Formula	Symmetry	Functional	Effective mass of electrons along the crystallographic b axis [m_e]	Effective mass of electrons at an angle of 2° to the crystallographic c axis [m_e]
Tb2Cu(SO4)2(OH)4	P21/c	r²SCAN	3.6	19